Computed values

Q: What does DFT (PBEsol) give for intermetallic Ti$_2$Al (P$\bar{6}$2m)?
A: The unit cell volume (6 atoms) is 97.98 Å³.

Task: estimate the DFT (PBEsol) result for the iron oxide Fe$_4$O$_5$ (Cmcm) (remark: not the ground state).
Answer: unit cell volume 333.3 Å³ and number of formula units Z 4

Task: estimate the DFT (PBEsol) result for intermetallic W$_3$Ru (Fm$\bar{3}$m).
Answer: unit cell volume (Z = 4) 243.6 Å³

Task: estimate the PET-OMat-S (machine-learned potential) result for intermetallic PdGa$_3$ (Cmcm).
Answer: unit cell volume (16 atoms) 286.9 Å³ and volume per atom 17.93 Å³

Q: What does r2SCAN+rVV10 give for the cesium platinum selenide Cs$_2$PtSe$_4$ (C2/m)?
A: The unit cell volume is 455.4 Å³, the number of atoms in the cell is 14 and the volume per atom is 32.53 Å³.

Task: estimate the DFT (PBE) result for PrOI (P4/nmm).
Answer: unit cell volume 177.3 Å³ and number of atoms in the cell 6

Task: estimate the hybrid DFT (HSE06) result for AgCNS (C2/c).
Answer: unit cell volume 623.3 Å³ and number of atoms in the cell 32

Task: estimate the DFT (r2SCAN) result for La$_2$Ir$_4$GeAs$_3$ (P$\bar{4}$m2).
Answer: unit cell volume 186.2 Å³ and number of formula units Z 1

Task: estimate the r2SCAN+rVV10 result for InSi2HS (P3m1).
Answer: unit cell volume (5 atoms) 104.1 Å³

Q: What does PBE+D3(BJ) give for BiSbSeTe2 (C2/m)?
A: The unit cell volume (20 atoms) is 615.1 Å³ and the volume per atom is 30.76 Å³.

Task: estimate the rigid-ion Morse (force field) result for Ca4ZnO5 (R-3m).
Answer: unit cell volume (hexagonal axes) 380.5 Å³, number of atoms in the cell 30 and volume per atom 12.68 Å³

Q: What does DFT (r2SCAN) give for Ca$_3$TiOS$_4$ (P4/mmm)?
A: The unit cell volume is 171.8 Å³ and the number of formula units Z is 1.

Task: estimate the DFT (PBEsol) result for intermetallic CoPdNi$_4$ (F$\bar{4}$3m).
Answer: unit cell volume 274.8 Å³ and number of atoms in the cell 24

Task: estimate the DFT (PBEsol) result for C15 ZrCr$_2$.
Answer: unit cell volume (Z = 8) 350.4 Å³ and volume per atom 14.60 Å³

Task: estimate the DFT (r2SCAN) result for the hafnium zirconium oxide Hf$_3$ZrO$_8$ (I$\bar{4}$2m).
Answer: unit cell volume 267.5 Å³, number of formula units Z 2 and volume per atom 11.15 Å³

Q: What does r2SCAN+D4 give for Au(AsF$_6$)F$_2$ (P$\bar{1}$)?
A: The unit cell volume (Z = 2) is 279.6 Å³ and the volume per atom is 13.98 Å³.

Q: What does DFT (PBEsol) give for the magnesium oxide MgO (P6$_3$/mmc)?
A: The unit cell volume is 71.65 Å³ and the number of formula units Z is 2.

Task: estimate the r2SCAN+rVV10 result for BiSCl (P21/m).
Answer: unit cell volume 169.5 Å³ and number of formula units Z 2

Q: What does r2SCAN+D3(BJ)-ATM give for intermetallic BaCaSr$_2$Au$_8$ (C2/m)?
A: The unit cell volume is 600.3 Å³ and the number of atoms in the cell is 24.

Q: What does MACE-MPA-0 (machine-learned potential) give for Pd$_3$Tl$_2$SeS (R3m)?
A: The unit cell volume (hexagonal axes, 21 atoms) is 456.0 Å³ and the volume per atom is 21.71 Å³.

Q: What does DFT (r2SCAN) give for intermetallic Mg$_2$Cu (Fddd)?
A: The unit cell volume is 848.1 Å³ and the number of formula units Z is 16.

Task: estimate the hybrid DFT (HSE06) result for CdBi2S4 (C2/m).
Answer: unit cell volume 714.1 Å³ and number of atoms in the cell 28

Task: estimate the r2SCAN+U result for the calcium yttrium manganese oxide CaY$_6$Mn$_5$O$_{18}$ (P1).
Answer: unit cell volume 694.2 Å³ and number of atoms in the cell 60

Task: estimate the DFT (PBE) result for intermetallic Pt$_3$Zn$_2$Ni (C2/m).
Answer: unit cell volume 170.3 Å³ and number of atoms in the cell 12

Q: What does PET-OMat-S (machine-learned potential) give for the cobalt iridium silicide CoIr$_2$Si$_6$ (I4/mmm)?
A: The unit cell volume (18 atoms) is 264.6 Å³.

Task: estimate the DFT (r2SCAN) result for Y$_8$NiSe$_3$S$_4$ (R$\bar{3}$m).
Answer: unit cell volume (hexagonal axes) 1081 Å³ and number of atoms in the cell 48

Task: estimate the HSE06+D3 result for InSiTe$_3$ (P$\bar{3}$1m).
Answer: unit cell volume (10 atoms) 314.3 Å³

Q: What does DFT (r2SCAN) give for TiMoGe$_2$Si$_2$ (C2)?
A: The unit cell volume is 175.3 Å³ and the number of formula units Z is 2.

Task: estimate the DFT (LDA) result for GaAlP2 (P-4m2).
Answer: unit cell volume 80.32 Å³ and number of formula units Z 1

Task: estimate the DFT (r2SCAN) result for Rh5Pt4 (I4/mmm).
Answer: unit cell volume (18 atoms) 259.4 Å³

Task: estimate the DFT (PBE) result for intermetallic CsIrSn (P4/nmm).
Answer: unit cell volume (6 atoms) 206.3 Å³

Task: estimate the hybrid DFT (HSE06) result for the ruthenium molybdenum chromium nitride Ru$_2$MoCrN$_4$ (P$\bar{6}$m2).
Answer: unit cell volume (8 atoms) 73.43 Å³